scheelite strontium tungsten oxide; MPB, on r2SCAN with the gap of HSE06; minimum wavelength for anomalous GVD in a waveguide: 604 nm